DFT results

orthorhombic In₃PAs₂ (space group Imm2) / GFN1-xTB (tight binding) / cell volume V: 330.2 Å³ / number of formula units Z: 2
monoclinic AlIn₂N₂ (space group Pm) / r²SCAN / conventional cell volume: 1245 Å³ / number of formula units Z: 16
BaCaRu2O6 (space group Imm2) / LDA / volume of the conventional unit cell (20 atoms): 231.8 Å³ / volume per atom: 11.59 Å³
Mg2Zn2S3Se (space group P3m1) / r²SCAN / unit-cell volume (8 atoms): 175.3 Å³
triclinic PdTa₄₈Si₁₅ (space group P1) / r²SCAN / volume of the conventional unit cell (Z = 1): 1078 Å³
tetragonal IrHf (space group P4/mmm) / GGA-PBEsol / conventional cell volume: 33.92 Å³ / number of formula units Z: 1 / volume per atom: 16.96 Å³
orthorhombic NbMg₂Sb₃ (space group Cmcm) / SevenNet-l3i5 (machine-learned potential) / cell volume (Z = 4): 580.2 Å³ / volume per atom: 24.18 Å³
tetragonal W₂CaSrO₈ (space group I4̄) / MACE-MPA-0+D3(BJ) (machine-learned potential) / volume of the unit cell: 340.9 Å³ / number of formula units Z: 2 / volume per atom: 14.20 Å³
triclinic Al₄Se₃SCl₄ (space group P1) / r2SCAN+D3(BJ) / unit cell volume: 307.0 Å³ / number of atoms in the cell: 12 / volume per atom: 25.58 Å³
orthorhombic Lu₂SiGe (space group Pmn2₁) / SevenNet-l3i5 (machine-learned potential) / unit cell volume: 167.5 Å³ / number of formula units Z: 2
LaScS2 (space group R-3m) / r²SCAN / cell volume (hexagonal axes): 255.8 Å³ / number of atoms in the cell: 12
tetragonal TlCd₂Rh₂ (space group P4/mmm) / r²SCAN / conventional cell volume (10 atoms): 194.9 Å³